Simulation summary

Calculations on La3P2Se (space group Immm, No. 71) with r2SCAN+rVV10 yield an ε_1 at 633 nm of 8.9 and an optical dielectric constant (imaginary part, 633 nm) of 3.1.
Calculations on Hf3Ti3C2N3 (space group Cm, No. 8) with r2SCAN meta-GGA yield a net spin moment of 0.00 Bohr magnetons per atom.
Calculations on the (010) facet of NaLiTe (space group Pnma, No. 62) (film thickness 11.4 Å) with HSE06 hybrid DFT yield a nearest-neighbor distance averaged over all atoms of 2.846 Å, a height difference between the highest and lowest nuclei in the film of 9.240 Å and a shortest nearest-neighbor distance of 2.698 Å.
With r2SCAN+U, we obtain for RbSrCrO4 (space group P21/m, No. 11) an E_form of -2.39 eV atom⁻¹.